{"compound": "scheelite-type barium tungsten oxide", "system": "for T = 300 K", "method": "r2SCAN meta-GGA", "κL [W m-1 K-1]": 2.5, "lattice contribution to thermal conductivity in the isotopically pure limit [W m-1 K-1]": 2.5, "phonon thermal conductivity for a grain size of 100 nm [W m-1 K-1]": 1.9, "phonon thermal diffusivity [mm²/s]": 1.3, "CV per unit volume [MJ/(m³ K)]": 1.91, "heat-capacity-weighted anharmonic phonon linewidth as a percentage of frequency": 2.4, "observed": "thermal conductivity = 3 W/(m K) (single crystal, 298 K)"}
{"compound": "aluminium monotelluride", "space_group": "C2/m", "system": "for T = 600 K", "method": "r2SCAN+rVV10", "κL [W m-1 K-1]": 2.7, "lattice contribution to thermal conductivity in the isotopically pure limit [W m-1 K-1]": 2.7, "phonon thermal conductivity for a grain size of 100 nm [W m-1 K-1]": 1.9, "phonon thermal diffusivity [mm²/s]": 2.1, "CV per unit volume [MJ/(m³ K)]": 1.29, "heat-capacity-weighted anharmonic phonon linewidth as a percentage of frequency": 1.7}
{"compound": "Mn3 Ni2", "space_group": "P4/mmm", "system": "for T = 600 K", "method": "r2SCAN meta-GGA", "remark": "metallic, and in good metals electrons carry most of the heat; the lattice part leaves out scattering by electrons, so may be too high", "κL [W m-1 K-1]": 6.4, "lattice contribution to thermal conductivity in the isotopically pure limit [W m-1 K-1]": 6.5, "phonon thermal conductivity for a grain size of 100 nm [W m-1 K-1]": 5.6, "phonon thermal diffusivity [mm²/s]": 2.0, "CV per unit volume [MJ/(m³ K)]": 3.15, "heat-capacity-weighted anharmonic phonon linewidth as a percentage of frequency": 1.6}
{"compound": "B2 Ca1 Ir1 O6", "space_group": "R3̄", "system": "for T = 300 K", "method": "r2SCAN meta-GGA", "κL along a [W m-1 K-1]": 15, "b-direction phonon thermal conductivity kph [W m-1 K-1]": 15, "phonon thermal conductivity parallel to c [W m-1 K-1]": 6.4}
{"compound": "WO2F", "space_group": "C2/c", "system": "at 600 K", "method": "r2SCAN+U", "κL [W m-1 K-1]": 5.6, "lattice contribution to thermal conductivity in the isotopically pure limit [W m-1 K-1]": 5.6, "phonon thermal conductivity for a grain size of 100 nm [W m-1 K-1]": 5.3, "phonon thermal diffusivity [mm²/s]": 2.2, "CV per unit volume [MJ/(m³ K)]": 2.59, "heat-capacity-weighted anharmonic phonon linewidth as a percentage of frequency": 5.4}
{"compound": "Ag1 Ga1 Ge1 Se4", "space_group": "I4̄", "system": "for T = 300 K", "method": "r2SCAN+rVV10", "κL [W m-1 K-1]": 2.4, "lattice contribution to thermal conductivity in the isotopically pure limit [W m-1 K-1]": 2.4, "phonon thermal conductivity for a grain size of 100 nm [W m-1 K-1]": 1.4, "phonon thermal diffusivity [mm²/s]": 1.5, "CV per unit volume [MJ/(m³ K)]": 1.58, "heat-capacity-weighted anharmonic phonon linewidth as a percentage of frequency": 1.8}
{"compound": "ytterbium orthoborate", "space_group": "R3̄c", "system": "for T = 600 K", "method": "r2SCAN meta-GGA", "κL [W m-1 K-1]": 3.0, "lattice contribution to thermal conductivity in the isotopically pure limit [W m-1 K-1]": 3.1, "phonon thermal conductivity for a grain size of 100 nm [W m-1 K-1]": 2.3, "phonon thermal diffusivity [mm²/s]": 0.95, "CV per unit volume [MJ/(m³ K)]": 3.11, "heat-capacity-weighted anharmonic phonon linewidth as a percentage of frequency": 4.2}
{"compound": "Dy1 Rb1 Te3 Zn1", "space_group": "Cmcm", "system": "for T = 300 K", "method": "r2SCAN+rVV10", "κL along a [W m-1 K-1]": 2.0, "b-direction phonon thermal conductivity kph [W m-1 K-1]": 0.41, "phonon thermal conductivity parallel to c [W m-1 K-1]": 1.1}
{"compound": "S5 Sm2 Th1", "space_group": "Pnma", "system": "for T = 600 K", "method": "r2SCAN meta-GGA", "κL along a [W m-1 K-1]": 0.99, "b-direction phonon thermal conductivity kph [W m-1 K-1]": 1.2, "phonon thermal conductivity parallel to c [W m-1 K-1]": 1.1}
{"compound": "Bi3 Br1 Se4", "space_group": "C2/m", "system": "for T = 300 K", "method": "r2SCAN+rVV10", "κL [W m-1 K-1]": 0.85, "lattice contribution to thermal conductivity in the isotopically pure limit [W m-1 K-1]": 0.85, "phonon thermal conductivity for a grain size of 100 nm [W m-1 K-1]": 0.69, "phonon thermal diffusivity [mm²/s]": 0.60, "CV per unit volume [MJ/(m³ K)]": 1.40, "heat-capacity-weighted anharmonic phonon linewidth as a percentage of frequency": 3.1}
{"compound": "manganese(II) titanate-II", "system": "for T = 300 K", "method": "r2SCAN+U", "κL along a [W m-1 K-1]": 7.5, "b-direction phonon thermal conductivity kph [W m-1 K-1]": 7.5, "phonon thermal conductivity parallel to c [W m-1 K-1]": 7.4}
{"compound": "Cu2 O3 Sr1", "space_group": "Cmmm", "system": "for T = 300 K", "method": "r2SCAN meta-GGA", "κL along a [W m-1 K-1]": 12, "b-direction phonon thermal conductivity kph [W m-1 K-1]": 8.3, "phonon thermal conductivity parallel to c [W m-1 K-1]": 4.3}